{"formula": "Ti4Fe3Cu", "sg": "P4/mmm", "xc": "DFT (r2SCAN)", "E_above_hull [meV per atom]": 25, "cohesive energy per atom [eV per atom]": 4.76, "DOS(EF) [per eV per atom]": 0.71, "bare Sommerfeld coefficient [mJ/(mol K²)]": 13.36, "theoretical density [g/cm^3]": 6.49}
{"formula": "MnAu6Zn", "sg": "C2/m", "xc": "DFT (r2SCAN)", "E_above_hull [meV per atom]": 19, "cohesive energy per atom [eV per atom]": 3.33, "DOS(EF) [per eV per atom]": 0.32, "bare Sommerfeld coefficient [mJ/(mol K²)]": 6.08, "theoretical density [g/cm^3]": 16.06, "formation enthalpy with spin-orbit coupling [eV per atom]": -0.184}
{"formula": "Zr2Fe3Al", "sg": "R-3m", "xc": "DFT (r2SCAN)", "E_above_hull [meV per atom]": 15, "cohesive energy per atom [eV per atom]": 5.12, "DOS(EF) [per eV per atom]": 0.78, "bare Sommerfeld coefficient [mJ/(mol K²)]": 11.04, "theoretical density [g/cm^3]": 6.81}
{"formula": "CoRhGa2", "sg": "P4/mmm", "xc": "DFT (r2SCAN)", "E_above_hull [meV per atom]": 7, "cohesive energy per atom [eV per atom]": 4.41, "DOS(EF) [per eV per atom]": 0.34, "bare Sommerfeld coefficient [mJ/(mol K²)]": 3.24, "theoretical density [g/cm^3]": 9.88}
{"formula": "Ba2MgAu7", "sg": "P-4m2", "xc": "DFT (r2SCAN)", "E_above_hull [meV per atom]": 82, "cohesive energy per atom [eV per atom]": 3.55, "DOS(EF) [per eV per atom]": 0.43, "bare Sommerfeld coefficient [mJ/(mol K²)]": 10.0, "theoretical density [g/cm^3]": 11.46, "formation enthalpy with spin-orbit coupling [eV per atom]": -0.566}
{"formula": "Ti5AlPb2", "sg": "I4/mcm", "xc": "DFT (r2SCAN)", "E_above_hull [meV per atom]": 0.0, "cohesive energy per atom [eV per atom]": 4.32, "DOS(EF) [per eV per atom]": 0.80, "bare Sommerfeld coefficient [mJ/(mol K²)]": 14.96, "theoretical density [g/cm^3]": 7.57, "formation enthalpy with spin-orbit coupling [eV per atom]": -0.253}
{"formula": "NaHg2F6", "sg": "C2/m", "xc": "r²SCAN+rVV10", "E_above_hull [meV per atom]": 108, "cohesive energy per atom [eV per atom]": 2.62, "DOS(EF) [per eV per atom]": 0.35, "bare Sommerfeld coefficient [mJ/(mol K²)]": 7.29, "theoretical density [g/cm^3]": 6.21, "formation enthalpy with spin-orbit coupling [eV per atom]": -1.741}
{"formula": "Cr2V4S9", "sg": "C2/c", "xc": "DFT (r2SCAN)", "E_above_hull [meV per atom]": 37, "cohesive energy per atom [eV per atom]": 4.62, "DOS(EF) [per eV per atom]": 0.40, "bare Sommerfeld coefficient [mJ/(mol K²)]": 14.1, "theoretical density [g/cm^3]": 3.83}
{"formula": "LuHCl", "sg": "R-3m", "xc": "r²SCAN+rVV10", "E_above_hull [meV per atom]": 0.0, "cohesive energy per atom [eV per atom]": 4.36, "DOS(EF) [per eV per atom]": 0.14, "bare Sommerfeld coefficient [mJ/(mol K²)]": 0.99, "theoretical density [g/cm^3]": 6.96}
{"formula": "Mn", "sg": "P63/mmc", "xc": "DFT (r2SCAN)", "E_above_hull [meV per atom]": 135, "cohesive energy per atom [eV per atom]": 3.09, "DOS(EF) [per eV per atom]": 0.78, "bare Sommerfeld coefficient [mJ/(mol K²)]": 1.84, "theoretical density [g/cm^3]": 6.77, "measured": "Mn (I-43m): cohesive energy 283.3 kJ/mol (enthalpy of atomisation), density 7.43 g/cm³; Mn (α, I-43m): Sommerfeld coefficient 13.8 mJ/(mol K²)"}
{"formula": "SrIr2SnSb", "sg": "P4/nmm", "xc": "DFT (r2SCAN)", "E_above_hull [meV per atom]": 17, "cohesive energy per atom [eV per atom]": 4.94, "DOS(EF) [per eV per atom]": 0.57, "bare Sommerfeld coefficient [mJ/(mol K²)]": 6.65, "theoretical density [g/cm^3]": 10.79, "formation enthalpy with spin-orbit coupling [eV per atom]": -0.547}
{"formula": "Nb6Ru5Pt", "sg": "C2/m", "xc": "DFT (r2SCAN)", "E_above_hull [meV per atom]": 66, "cohesive energy per atom [eV per atom]": 6.62, "DOS(EF) [per eV per atom]": 0.72, "bare Sommerfeld coefficient [mJ/(mol K²)]": 20.3, "theoretical density [g/cm^3]": 10.96, "formation enthalpy with spin-orbit coupling [eV per atom]": -0.310}